First-principles data

hexagonal cadmium(II) selenide (-1% (112̄0) biaxial strain) was studied in DD-RSH-CAM, where its computed VBM–CBM gap equals 1.7 eV. When unstrained CdSe (hexagonal, P63mc) is measured, the band gap is 1.8 eV. Within r2SCAN+rVV10, ScBiSe (P4/nmm) is found to have a wavelength of the reflectance dip of 390 nm and a reflectivity at the dip of 30 %. TlNaS₂ (R3̄m) was studied in r2SCAN, where its CBM effective mass equals 0.43 m_e. Within r2SCAN, AlAgGeO₄ (I4̄) (calculated at 300 K) is found to have a frequency below which phonons contribute 50% of κ_L in 100 nm grains of 76 cm^-1 and a frequency below which phonons contribute 90% of κ_L in 100 nm grains of 291 cm^-1. SnPd₄ (Cmmm) was studied in r2SCAN, where its DOS within ~0.2 eV of E_F equals 0.467 states/eV per atom. Within r2SCAN, Rh₂RuFe (P4/mmm) (remark: metallic, and in good metals electrons carry most of the heat) is found to have a B/G ratio of 1.77, a v_l of 6.31 km s⁻¹, a shear-wave speed c_s of 3.58 km s⁻¹, a Debye-averaged speed of sound of 3.98 km s⁻¹, a Debye temperature (Θ_D) of 500 K and a glass limit of κ_lat of 1.3 W/(m K). the orthorhombic BeAl₂O₄(010)/cubic LiI(110) interface, fit 2 was studied in r2SCAN+rVV10 with HSE06 band edges, where its E_v(BeAl₂O₄) - E_v(LiI) equals -2.78 eV and its E_c(BeAl₂O₄) - E_c(LiI) equals 0.663 eV. Within r2SCAN+rVV10, Pm-3m PrCd(110) on P213 CoSi(110) is found to have a separation work of 2.64 J/m^2, a shortest interatomic distance across the interface of 2.63 Å and a contact potential difference of -1.56 eV. TiMn2GaC2 (P63/mmc) was studied in r2SCAN, where its partial DOS of Ti 3d states at E_F per eV and Ti atom equals 0.63, its partial DOS of Mn 3d states at E_F per eV and Mn atom equals 0.69, its partial DOS of Ga 4s states at E_F per eV and Ga atom equals 0.011, its partial DOS of Ga 4p states at E_F per eV and Ga atom equals 0.13 and its partial DOS of C 2p states at E_F per eV and C atom equals 0.081. Within HSE06 + spin-orbit coupling, p-type transport in gallium(III) antimonide is found to have a maximum S²σ/τ at 300 K of 4.1 ×10¹⁰ W/(m K² s), a maximum S²σ/τ at 600 K of 15 ×10¹⁰ W/(m K² s) and a maximum S²σ/τ at 900 K of 32 ×10¹⁰ W/(m K² s). Fe₂Sr₃O₅Br₂ (I4/mmm) was studied in r2SCAN+U+rVV10, where its convex hull distance ΔE_hull equals 0.0 meV/atom and its D_calc equals 5.14 g/cm3. Within r2SCAN+rVV10, the 121Sb Mössbauer spectrum of AcSb3S6 (P21/m) is found to have an average Mössbauer isomer shift (IS) referenced to InSb of -6.21 mm/s.